First-principles data

Rb₂Pd₃Se₄ (No. 70)
functional: r2SCAN+rVV10
cell volume V (72 atoms): 1888 Å³

Fe₂Co₄InPb (No. 166)
functional: PBE
volume of the conventional unit cell (hexagonal axes, Z = 3): 331.9 Å³

Zn₂Cd₃SSe₂Te₂ (No. 8)
functional: Stillinger-Weber (force field)
volume of the conventional unit cell: 544.1 Å³
number of atoms in the cell: 20

Al₂SiCN₂ (No. 186)
functional: r2SCAN
unit-cell volume (Z = 2): 124.7 Å³
volume per atom: 10.39 Å³

MgCd₃Se₂Te₂ (No. 8)
functional: r2SCAN
volume of the unit cell (16 atoms): 500.2 Å³
volume per atom: 31.26 Å³

Mn3Ga (Fm-3m)
functional: r2SCAN
volume of the unit cell: 233.4 Å³
number of atoms in the cell: 16

Ac4Si2AsO8Br (P21/m)
functional: r2SCAN+rVV10
cell volume V: 558.7 Å³
number of atoms in the cell: 32

CsCl-type YIn
functional: vdW-DF2
conventional cell volume: 57.37 Å³
number of formula units Z: 1

La2CoS (Cmcm)
functional: r2SCAN+rVV10
unit cell volume (Z = 4): 409.1 Å³

ScAg₂Al₃ (No. 191)
functional: r2SCAN
unit cell volume (Z = 1): 107.0 Å³

ScPt₂Al₃ (No. 191)
functional: PBEsol
cell volume: 98.55 Å³
number of formula units Z: 1

ScAlAs2 (P4/mmm)
functional: r2SCAN
unit-cell volume (4 atoms): 78.83 Å³
volume per atom: 19.71 Å³